Simulation summary

Compound; Space group; Case; Theory; Remark; Result
TiRuRhGa; F-43m; -; r2SCAN meta-GGA; -; "λ at the reflectance dip 480 nm; reflectance at the dip 48 %"
Mg2ZnWN4; I-42m; at 300 K; r2SCAN meta-GGA; -; "median mean free path (MFP) of heat-conducting phonons 190 nm; median group velocity of heat-carrying phonons 3.4 km s⁻¹; τ_median of heat-conducting phonons 51 ps"
Pd₂AuSe₃; P3̄m1; -; r2SCAN meta-GGA; -; "average net Bader charge per Pd atom 0.23 e; average net Bader charge per Au atom 0.05 e; average net Bader charge per Se atom -0.17 e"
Ru₂CuAl₆; C2/c; -1.5% axial strain in the [010] direction; PET-OMat-S (machine-learned potential); -; mean atomic volume 16.7 A^3/atom
TaPd9InGa; I4/mmm; -; MACE-MPA-0 (machine-learned potential); -; Debye temperature (elastic) 321.6 K
Na2C3O2; C2/c; -; r2SCAN meta-GGA; -; "frequency of the highest phonon mode 2070 cm⁻¹; highest Γ-point LO phonon wavenumber 2070 cm⁻¹; average phonon frequency 502 cm⁻¹; Debye temperature from the mean phonon frequency 963 K; max. phononic bandgap width 446 cm⁻¹; vibrational zero-point energy 93.4 meV/atom"
Rb₂Li₂SiO₄; P1̄; -; r2SCAN, Reuss's bound at 300 K; -; r2SCAN Reuss-averaged bulk modulus at room temperature 42.5 GPa
C₃O₂; Cmce; -; PBEsol+D3(BJ); -; calculated Eg^dir 3.648 eV
Pt₂CoAl₃; P4/mmm; -0.75% axial strain in the [110] direction; r2SCAN meta-GGA; -; mean atomic volume 13.3 A^3/atom
K₃BaYZrSb₄; P1; -; an independent-particle absorption spectrum (r2SCAN, shifted to HSE06's gap); -; calculated optical absorption edge minus bandgap 0.21 eV
SrLaCoO4; I4mm; -; r2SCAN and r2SCAN+U; -; "refractive index n⊥ for polarisation normal to c 2.501; refractive index for polarisation parallel to the c-axis 2.415"
Sc₂Pt₉Bi; P4/mmm; -; r2SCAN meta-GGA; -; "free-carrier plasma energy without interband screening 2.63 eV; lowest principal unscreened plasma frequency 2.27 eV; lowest plasmon frequency 12.27 eV; solar energy absorption of an opaque layer 41 %; visible light transmittance of a 10 nm film 12 %; spectral width of the hyperbolic regime 0.00 eV"
NaBaBi; P6̄2m; -; r2SCAN shifted to the HSE06 gap with spin–orbit coupling; -; "calculated E_onset − Eg 0.22 eV; direct absorption onset at α = 10 μm⁻¹ 1.49 eV; absorption coefficient at 589 nm from direct transitions 28 per μm; ideal PCE at 0.5 μm absorber thickness (direct transitions only) 14.3 %"
amorphous Zr65Ta35 oxide; -; -; r2SCAN with HSE06's shift; a learned potential made the glass; "calculated Eg (Tauc) 4.830 eV; refractive index n at λ = 633 nm 2.184"
TiSnSe₄; C2/m; -; r2SCAN+rVV10; -; calculated bandgap in the monolayer limit 0.00 eV
LaYAg₄; Cmmm; -; r2SCAN meta-GGA; -; "reflectivity at 450 nm 51 %; reflectivity at 550 nm 57 %; reflectivity at 633 nm 55 %; reflectivity at 650 nm 54 %"
Na3Co(CO3)2Cl; Fd-3; -; r2SCAN+U; -; "shear modulus of elasticity 30.8 GPa; E-modulus 77.9 GPa; Poisson ratio (ν) 0.26; density 2.75 g/cm3; bulk modulus under hydrostatic loading 55.1 GPa; elastic anisotropy index Aᵁ 0.13"
Zr₅Ge₂Si₂; Cmce; -; r2SCAN meta-GGA; -; maximum ρλ over the transport axes 27.7 ×10⁻¹⁶ Ω m²
BaMgAl₂Si; Imm2; -; r2SCAN meta-GGA; -; compression modulus 53 GPa
Y₄PtBi; P2₁/m; -; r2SCAN meta-GGA; -; "Bi 6p electron count per atom (filled states) 3.9; DOS-weighted average of E − EF over occupied Bi 6p states -2.85 eV"
BaPdSc₂Se₄; Cmcm; -; HSE06 hybrid DFT; -; "calculated direct gap Eg^dir 1.14 eV; calculated band-gap energy (incl. SOC) 1.04 eV"
K₂UMoO₆; I4/mmm; -; r2SCAN+U; -; mean atomic volume 14.1 A^3/atom
Al₂PAsO₈; Cmmm; -; DFT-LDA; -; hole effective mass mh* harmonically averaged over directions 1.295 mₑ
Fm-3m Al(111) on P42/mnm MoO2(101); -; -; r2SCAN+rVV10; -; "separation work 2.12 J/m2; shortest nearest-neighbor distance across the interface 1.83 Å"